Q: What does r2SCAN with spin–orbit coupling give for holes in Hg2Cd2ZnTe5 [I-4m2, No. 119] (remark: The undoped crystal's own electrons and holes change the coefficient by 10 μV/K or more up to 10¹⁹ per cm³ at 600 K and up to 10¹⁹ at 900 K, and the second set's often at heavier doping and lower temperature too. Those values, of which some even have their sign reversed, hang on the gap, and on giving electrons and holes the same relaxation time. r2SCAN usually makes a gap too narrow. HSE06 gives these bands a gap of 0.60 eV)?
A: The S (600 K, doping 1e+18 cm⁻³) is 40 μV K⁻¹, the S (600 K, doping 1e+19 cm⁻³) is 323 μV K⁻¹, the S (600 K, doping 1e+20 cm⁻³) is 161 μV K⁻¹ and the S (600 K, doping 1e+21 cm⁻³) is 56 μV K⁻¹.

Q: What does r2SCAN with spin–orbit coupling give for electrons in CaZnO2 [P3121]?
A: The S (600 K, doping 1e+18 cm⁻³) is -466 μV K⁻¹, the S (600 K, doping 1e+19 cm⁻³) is -272 μV K⁻¹ and the S (600 K, doping 1e+20 cm⁻³) is -106 μV K⁻¹.

Task: estimate the DFT-HSE06 result for holes in perovskite NdScO3.
Answer: S (600 K, doping 1e+18 cm⁻³) 792 μV K⁻¹, S (600 K, doping 1e+19 cm⁻³) 594 μV K⁻¹, S (600 K, doping 1e+20 cm⁻³) 397 μV K⁻¹ and S (600 K, doping 1e+21 cm⁻³) 209 μV K⁻¹

Task: estimate the HSE06 with spin–orbit coupling result for holes in La2MgO4 [I4/mmm, No. 139].
Answer: S (600 K, doping 1e+18 cm⁻³) 754 μV K⁻¹, S (600 K, doping 1e+19 cm⁻³) 555 μV K⁻¹, S (600 K, doping 1e+20 cm⁻³) 358 μV K⁻¹ and S (600 K, doping 1e+21 cm⁻³) 169 μV K⁻¹

Q: What does HSE06 with spin–orbit coupling give for holes in jadeite (NaAlSi2O6)?
A: The S (600 K, doping 1e+18 cm⁻³) is 838 μV K⁻¹, the S (600 K, doping 1e+19 cm⁻³) is 639 μV K⁻¹, the S (600 K, doping 1e+20 cm⁻³) is 442 μV K⁻¹ and the S (600 K, doping 1e+21 cm⁻³) is 251 μV K⁻¹.

Q: What does r2SCAN with spin–orbit coupling give for electrons in Y2GeTaN5 [Cmc21] (remark: The undoped crystal's own electrons and holes change the coefficient by 10 μV/K or more up to 10¹⁹ per cm³ at 900 K, and the second set's often at heavier doping and lower temperature too. Those values hang on the gap, and on giving electrons and holes the same relaxation time. r2SCAN usually makes a gap too narrow. HSE06 gives these bands a gap of 1.14 eV)?
A: The S (600 K, doping 1e+18 cm⁻³) is -497 μV K⁻¹, the S (600 K, doping 1e+19 cm⁻³) is -310 μV K⁻¹ and the S (600 K, doping 1e+20 cm⁻³) is -138 μV K⁻¹.

Q: What does HSE06 with spin–orbit coupling give for electrons in ThSe3 [P21/m, No. 11]?
A: The S (600 K, doping 1e+18 cm⁻³) is -635 μV K⁻¹, the S (600 K, doping 1e+19 cm⁻³) is -437 μV K⁻¹, the S (600 K, doping 1e+20 cm⁻³) is -245 μV K⁻¹ and the S (600 K, doping 1e+21 cm⁻³) is -90 μV K⁻¹.

Task: estimate the HSE06 with spin–orbit coupling result for holes in ordered W0.75Mo0.25Se2 [P-6m2, No. 187].
Answer: S (600 K, doping 1e+18 cm⁻³) 616 μV K⁻¹, S (600 K, doping 1e+19 cm⁻³) 418 μV K⁻¹, S (600 K, doping 1e+20 cm⁻³) 224 μV K⁻¹ and S (600 K, doping 1e+21 cm⁻³) 62 μV K⁻¹

Task: estimate the HSE06 with spin–orbit coupling result for electrons in Tl3V5O14 [P31m].
Answer: S (600 K, doping 1e+18 cm⁻³) -750 μV K⁻¹, S (600 K, doping 1e+19 cm⁻³) -552 μV K⁻¹, S (600 K, doping 1e+20 cm⁻³) -354 μV K⁻¹ and S (600 K, doping 1e+21 cm⁻³) -157 μV K⁻¹

Task: estimate the HSE06 with spin–orbit coupling result for electrons in Ca4Bi2O9 [P-3c1, No. 165].
Answer: S (600 K, doping 1e+18 cm⁻³) -501 μV K⁻¹, S (600 K, doping 1e+19 cm⁻³) -305 μV K⁻¹, S (600 K, doping 1e+20 cm⁻³) -129 μV K⁻¹ and S (600 K, doping 1e+21 cm⁻³) -22 μV K⁻¹

Task: estimate the r2SCAN with spin–orbit coupling result for holes in Y4Hf3O12 [P-1, No. 2] (remark: The holes are so heavy that they may hop rather than move in bands, which the calculation assumes).
Answer: S (600 K, doping 1e+18 cm⁻³) 822 μV K⁻¹, S (600 K, doping 1e+19 cm⁻³) 624 μV K⁻¹, S (600 K, doping 1e+20 cm⁻³) 425 μV K⁻¹ and S (600 K, doping 1e+21 cm⁻³) 229 μV K⁻¹

Q: What does r2SCAN with spin–orbit coupling give for electrons in CuScTiS4 [Imma] (remark: The undoped crystal's own electrons and holes change the coefficient by 10 μV/K or more up to 10²⁰ per cm³ at 300 K, up to 10²⁰ at 600 K and up to 10²¹ at 900 K, and the second set's often at heavier doping and lower temperature too. Those values, of which some even have their sign reversed, hang on the overlap, and on giving electrons and holes the same relaxation time. r2SCAN can close a real gap. HSE06 gives these bands a gap of 0.34 eV)?
A: The S (600 K, doping 1e+18 cm⁻³) is 32 μV K⁻¹, the S (600 K, doping 1e+19 cm⁻³) is 23 μV K⁻¹, the S (600 K, doping 1e+20 cm⁻³) is -58 μV K⁻¹ and the S (600 K, doping 1e+21 cm⁻³) is -84 μV K⁻¹.